Formula  Symmetry  Case  Theory  Remark  Result
trigonal CdMg2Cs3F9  P-3m1  -  DFT-r2SCAN  -  cesium 5p occupation number per atom 5.9; mean energy of the filled cesium 5p states measured from the valence band edge -3.90 eV; cadmium 4d occupation number per atom 10; mean energy of the filled cadmium 4d states measured from the valence band edge -4.89 eV; fluorine 2p occupation number per atom 5.8; mean energy of the filled fluorine 2p states measured from the valence band edge -1.00 eV
monoclinic C8H7O2RbTe  P2_1/c  -  r²SCAN+rVV10  -  mean Bader atomic volume of rubidium 27.8 Å3; mean Bader atomic volume of hydrogen 6.6 Å3; mean Bader atomic volume of carbon 10.3 Å3; mean Bader atomic volume of oxygen 14.8 Å3; mean Bader atomic volume of tellurium 52.3 Å3
4H-GeC  -  -  DFT-PBEsol  -  calculated E_gap 2.04 eV
tetragonal GaInZnSe4(110) slab  I-4  a half layer of InSe2 termination above Se, from the bulk band edges  r²SCAN+rVV10  -  CBM depth below vacuum 4.61 eV
hexagonal CuLa3SiS7  P6_3  temperature: 600 K  DFT-r2SCAN  -  cubic-to-harmonic force ratio in percent at classical thermal displacements 25; percentage of the inverse lifetime of heat-carrying phonons due to four-phonon collisions 8; percentage contribution of tunneling to thermal conductivity 16
rhombohedral VGaMn3Se8  R3m  biaxially strained by +1% in the (0001) plane  DFT-PBEsol  doubtful  density of states N(E) averaged over approximately EF ± 0.4 eV 0.498 states/eV per atom; near-EF spin polarization -17.45 %; largest on-site spin moment 2.407 μB; energy relative to the unstrained structure 1.082 meV per atom; average in-plane stress (tensile positive) 1.018 GPa
tetragonal PbZnSb2  I-42d  -  r²SCAN+rVV10  -  density of states N(E) averaged over approximately EF ± 0.4 eV 0.141 states/eV per atom
CsRbTlSb  Imm2  -  PET-OMat-S (machine-learned potential)  without LO-TO splitting  top zone-centre optical mode 105 cm-1